Simulation summary

formula & space group & experiment & functional & result \\
\hline
InSnSe3 & P-1 & - & r²SCAN+rVV10 & modulus of elasticity in shear 15.1 GPa; E-modulus 38.3 GPa; Poisson's coefficient ν 0.27; ρ 5.68 g/cm3; B 23.5 GPa; Ranganathan–Ostoja-Starzewski anisotropy index 2.0 \\
K2B6H6 & Fm-3m & - & DFT (r2SCAN) & modulus of elasticity in shear 9.2 GPa; E-modulus 23.5 GPa; Poisson's coefficient ν 0.28; ρ 1.46 g/cm3; B 18.0 GPa; Ranganathan–Ostoja-Starzewski anisotropy index 0.15 \\
Zr3Y5N8 & R-3m, No. 166 & - & DFT (r2SCAN) & modulus of elasticity in shear 150 GPa; E-modulus 361 GPa \\
AlCuCa2 & Amm2, No. 38 & - & DFT (r2SCAN) & modulus of elasticity in shear 13.6 GPa; E-modulus 36.2 GPa; Poisson's coefficient ν 0.33; ρ 2.69 g/cm3; B 35.9 GPa; Ranganathan–Ostoja-Starzewski anisotropy index 2.5 \\
antimony arsenide & R3m, No. 160 & SbAs (stibarsen, R-3m): density = 6.307 g/cm³ (calculated from X-ray cell) & r²SCAN+rVV10 & modulus of elasticity in shear 29.7 GPa; E-modulus 72.9 GPa; Poisson's coefficient ν 0.23; ρ 6.31 g/cm3; B 38.1 GPa; Ranganathan–Ostoja-Starzewski anisotropy index 3.0 \\
Ga2ScY & Amm2, No. 38 & - & DFT (r2SCAN) & modulus of elasticity in shear 48.7 GPa; E-modulus 120 GPa; Poisson's coefficient ν 0.24; ρ 5.16 g/cm3; B 76.0 GPa; Ranganathan–Ostoja-Starzewski anisotropy index 0.41 \\
GaScO3 & P63/mmc, No. 194 & - & DFT (r2SCAN) & modulus of elasticity in shear 93 GPa; E-modulus 242 GPa \\
La4N2SeS2 & C2/m & - & r²SCAN+rVV10 & modulus of elasticity in shear 24.0 GPa; E-modulus 60.9 GPa; Poisson's coefficient ν 0.27; ρ 5.40 g/cm3; B 29.9 GPa; Ranganathan–Ostoja-Starzewski anisotropy index 4.2 \\
SbAsO4 & P21/m, No. 11 & - & r²SCAN+rVV10 & modulus of elasticity in shear 21.7 GPa; E-modulus 54.7 GPa; Poisson's coefficient ν 0.26; ρ 4.94 g/cm3; B 32.6 GPa; Ranganathan–Ostoja-Starzewski anisotropy index 4.0 \\
BiAuNa2 & Cmcm, No. 63 & - & r²SCAN+rVV10 & modulus of elasticity in shear 14 GPa; E-modulus 37 GPa \\
CaAlSiO4F & C2/c & - & DFT (r2SCAN) & modulus of elasticity in shear 83 GPa; E-modulus 207 GPa \\
Co4La5 & C2/m, No. 12 & - & DFT (r2SCAN) & modulus of elasticity in shear 16.5 GPa; E-modulus 41.9 GPa; Poisson's coefficient ν 0.27; ρ 6.73 g/cm3; B 29.8 GPa; Ranganathan–Ostoja-Starzewski anisotropy index 0.47 \\
Ga2Co4La3 & C2/m, No. 12 & - & DFT (r2SCAN) & modulus of elasticity in shear 22.0 GPa; E-modulus 60.1 GPa; Poisson's coefficient ν 0.37; ρ 7.27 g/cm3; B 71.8 GPa; Ranganathan–Ostoja-Starzewski anisotropy index 2.8 \\
Pt3Pd2 & I4/mmm, No. 139 & - & DFT (r2SCAN) & modulus of elasticity in shear 62.8 GPa; E-modulus 173 GPa; Poisson's coefficient ν 0.37; ρ 17.5 g/cm3; B 230 GPa; Ranganathan–Ostoja-Starzewski anisotropy index 0.58 \\
Au2In3 & P63/mmc & - & DFT (r2SCAN) & modulus of elasticity in shear 20.0 GPa; E-modulus 55.3 GPa; Poisson's coefficient ν 0.38; ρ 10.6 g/cm3; B 76.0 GPa; Ranganathan–Ostoja-Starzewski anisotropy index 0.82 \\
Rb2PtCl6 & Fm-3m & density = 3.94 g/cm³ (cubic, 291 K) & r²SCAN+rVV10 & modulus of elasticity in shear 11.0 GPa; E-modulus 27.8 GPa; Poisson's coefficient ν 0.26; ρ 4.05 g/cm3; B 19.4 GPa; Ranganathan–Ostoja-Starzewski anisotropy index 0.38 \\